Simulation summary

Crystal	Symmetry	System	Method	Remark	Result
Al3Mo	C2/m	n-type conduction	r2SCAN + SOC	The undoped crystal's own electrons and holes change the coefficient by 10 μV/K or more up to 10¹⁹ per cm³ at 300 K, up to 10²⁰ at 600 K and up to 10²⁰ at 900 K, and the second set's often at heavier doping and lower temperature too. Those values hang on the overlap, and on giving electrons and holes the same relaxation time. HSE06 gives these bands a gap of 0.09 eV	highest power factor over relaxation time (300 K) 10 ×10¹⁰ W/(m K² s); highest power factor over relaxation time (600 K) 28 ×10¹⁰ W/(m K² s); highest power factor over relaxation time (900 K) 43 ×10¹⁰ W/(m K² s)
Cs3H6Rh	Fm-3m	-	DFT (r2SCAN)	-	energy above hull 0.0 meV/atom; cohesive energy 2.54 eV/atom; density 4.46 g/cm³
LaO6Ra2Ta	C2/m	-	DFT (r2SCAN)	-	energy above hull 0.0 meV/atom; cohesive energy 6.51 eV/atom; density 8.60 g/cm³; formation energy with spin-orbit coupling -3.317 eV/atom
Cr5Se8	C2/m	-	r2SCAN+rVV10	-	net moment 1.08 μB per atom